crystal	symmetry	system	method	remark	result
Ag3TaTe2Se2	Cmm2	(110) surface, ending in half a plane of Ag over Te	r2SCAN+rVV10	-	surface energy 0.4 J/m²
Sr4Zn3F14	P-62m	-	DFT-r2SCAN	-	energy of formation -3.5 eV per atom
Ti5MnSn3	P6_3/mcm	-	DFT-r2SCAN	-	field gradient Vzz (Mn) -6.87 ×10²¹ V/m²; field gradient's asymmetry (Mn) 0.03; quadrupole coupling size (Mn) 54.8 MHz; highest NQR line (Mn) 16.4 MHz; field gradient Vzz (Sn) -13.7 ×10²¹ V/m²; field gradient's asymmetry (Sn) 0.37
KTlMoCl6	P-31c	-	r2SCAN+U+rVV10	-	nearest neighbours (Mo–Cl) 2.40 Å; nearest neighbours (K–Cl) 3.10 Å; nearest neighbours (Tl–Cl) 3.16 Å
ZnInSbTe	Cc	(2 2 1) surface	r2SCAN+rVV10	-	surface energy 0.6 J/m²
Na3DyCl6	P2_1/c	hole trapped by its own lattice distortion	r2SCAN+rVV10	-	trapping energy 1.20 eV; level above valence band 2.98 eV; distortion energy 1.78 eV
CrSnO2	P6_3/mmc	-	PBEsol+SOC	doubtful: the average over energy may be far from the value at the Fermi level itself, and can even change the other way	density of states within about 0.2 eV of the Fermi level 0.131 states/eV per atom
KZn2ScO4	R-3m	temperature: 300	DFT-r2SCAN	-	lattice thermal conductivity along c at 300 K by the Boltzmann equation in r2SCAN 7.03 W/(m K)
C22H26N4O4	P-1	-	r2SCAN+rVV10	-	elastic constant (C24) -1.4 GPa; elastic constant (C25) -2.7 GPa; elastic constant (C26) -2.1 GPa; elastic constant (C34) 6.9 GPa; elastic constant (C35) -22.5 GPa; elastic constant (C36) -5.1 GPa
Y2GaAs	Cmcm	-	DFT-PBEsol	-	net moment 0.0 μB per atom
KNaPaBr6	P-31c	-	r2SCAN+rVV10	-	energy above hull 16 meV/atom; cohesive energy 3.77 eV/atom; density 3.97 g/cm³; formation energy with spin-orbit coupling -1.791 eV/atom
CuNiPdSe4	Imma	-	DFT-r2SCAN	-	states at the Fermi level 0.42 per eV per atom
chalcopyrite zinc germanium dinitride	-	free carriers (electrons)	r2SCAN+SOC	-	Seebeck coefficient at 600 K (doping 1e+18 per cm³) -373 μV/K; Seebeck coefficient at 600 K (doping 1e+19 per cm³) -186 μV/K; Seebeck coefficient at 600 K (doping 1e+20 per cm³) -59 μV/K
IrCuGa4	I4_1/amd	-	DFT-r2SCAN	-	unscreened plasma energy of free electrons 6.22 eV; least unscreened plasma energy over polarisations 5.83 eV; lowest plasmon 15.03 eV; plasmonic quality −ε1/ε2 at 633 nm 1.3; sunlight absorbed by an opaque piece 27 %; daylight through a 10 nm film 37 %
CsFeGaF6	P312	(11-20) surface, 5.4 Å film	r2SCAN+rVV10	-	surface electron affinity 2.1 eV
HfTiZnN	Cmcm	-	DFT-r2SCAN	-	elastic constant (C44) 101 GPa; elastic constant (C55) 119 GPa; elastic constant (C66) 129 GPa
AcBr2I	Cmcm	-	DFT-PBEsol	-	lattice constant a 4.716 Å; lattice constant b 12.00 Å; lattice constant c 9.309 Å; density 6.479 g/cm³; mean distance to the nearest neighbour 3.203 Å
francisite-type BiCu3O2(SeO3)2I	-	-	r2SCAN+U+rVV10	-	mean Bader charge (Bi) 2.08 e; mean Bader charge (Cu) 1.19 e; mean Bader charge (Se) 2.07 e; mean Bader charge (I) -0.59 e; mean Bader charge (O) -1.15 e
C10H12Br4N2Pb	C2/m	(010) surface, ending in 2 H over 2 C, C2H2, 2 C and N2H2Br2, from the bulk band edges	r2SCAN+rVV10	-	surface electron affinity 3.3 eV
ZrTi3Au4Al4	C2/m	-	DFT-PBEsol	-	energy of formation -0.6 eV per atom
vanadium dioxide fluoride	Cc	-	DFT-r2SCAN	-	distance to the next valence band 0.17 eV
CaIn2P2	P6_3/mmc	-	r2SCAN+SOC	The undoped crystal's own electrons and holes change the coefficient by 10 μV/K or more up to 10¹⁸ per cm³ at 900 K, and the second set's often at heavier doping and lower temperature too. Those values hang on the gap, and on giving electrons and holes the same relaxation time. r2SCAN usually makes a gap too narrow	undoped conductivity over relaxation time (a, 600 K) 0.00084 ×10¹⁸ per Ω m s; undoped conductivity over relaxation time (a, 900 K) 0.025 ×10¹⁸ per Ω m s; undoped conductivity over relaxation time (c, 600 K) 0.0028 ×10¹⁸ per Ω m s; undoped conductivity over relaxation time (c, 900 K) 0.074 ×10¹⁸ per Ω m s
amorphous Se0.84Sb0.16	-	-	r2SCAN+rVV10	-	density 4.660 g/cm³; Young's modulus 14.723 GPa; mean bond length 2.493 Å
Cu2PbSeS2	Cc	using the Cu2GeSeS2 cell parameters	DFT-r2SCAN	-	density of states within about 0.4 eV of the Fermi level 0.376 states/eV per atom; shear modulus (Hill average) 14.21 GPa; Young's modulus (Hill average) 40.90 GPa; Poisson's ratio (Hill average) 0.439; longitudinal speed of sound in a polycrystal 4.367 km/s; transverse speed of sound in a polycrystal 1.440 km/s